First-principles data

| Compound | Symmetry | Functional | Result |
|---|---|---|---|
| Al<sub>2</sub>GeGa<sub>5</sub> | P3m1 | PET-MAD-S 1.6 (machine-learned potential) | cell volume V 174.7 Å³; number of formula units Z 1; volume per atom 21.84 Å³ |
| TiPtS<sub>4</sub> | P-3m1 | rev-vdW-DF2 | cell volume (6 atoms) 113.5 Å³ |
| Sc7WN9 | R3 | DFT-LDA | unit cell volume (hexagonal axes) 566.6 Å³; number of atoms in the cell 51; volume per atom 11.11 Å³ |
| HfN | F-43m | PET-OMat-S (machine-learned potential) | unit-cell volume (8 atoms) 118.1 Å³ |
| CsNaTlBi | R3m | r²SCAN | unit cell volume (hexagonal axes, 12 atoms) 496.7 Å³; volume per atom 41.39 Å³ |
| covellite copper(II) sulfide | - | PET-MAD-S 1.6 (machine-learned potential) | unit cell volume 201.4 Å³; number of atoms in the cell 12; volume per atom 16.79 Å³ |
| Ca<sub>3</sub>In<sub>2</sub>O<sub>6</sub> | I4/mmm | MACE-MPA-0 (machine-learned potential) | unit cell volume (Z = 2) 334.1 Å³ |
| α-cristobalite aluminum phosphate | - | GGA-PBE | cell volume V (24 atoms) 379.1 Å³ |
| Cu2Te3 | C2/m | r2SCAN+rVV10 | cell volume (Z = 4) 458.6 Å³; volume per atom 22.93 Å³ |
| cesium osmiamate (CsOsO<sub>3</sub>N) | Pnma | r²SCAN | cell volume V 495.4 Å³; number of formula units Z 4; volume per atom 20.64 Å³ |
| NaPd<sub>3</sub>Si<sub>2</sub> | Imm2 | r²SCAN | volume of the conventional unit cell (24 atoms) 391.9 Å³; volume per atom 16.33 Å³ |
| orthorhombic cadmium diphosphide | - | PET-OMAD-S (machine-learned potential) | cell volume V (12 atoms) 274.0 Å³; volume per atom 22.83 Å³ |
| Sc<sub>2</sub>GaAl<sub>5</sub> | P4/mmm | r2SCAN+rVV10 | conventional cell volume (8 atoms) 134.9 Å³; volume per atom 16.86 Å³ |
| PdSi<sub>3</sub>P<sub>2</sub> | P1 | GGA-PBEsol | unit-cell volume (12 atoms) 202.6 Å³; volume per atom 16.89 Å³ |
| Fe<sub>7</sub>Pd | I4/mmm | r²SCAN | unit cell volume (16 atoms) 196.6 Å³; volume per atom 12.28 Å³ |
| Sr<sub>3</sub>NiCu<sub>2</sub> | Cmcm | GGA-PBEsol | unit-cell volume 627.4 Å³; number of atoms in the cell 24 |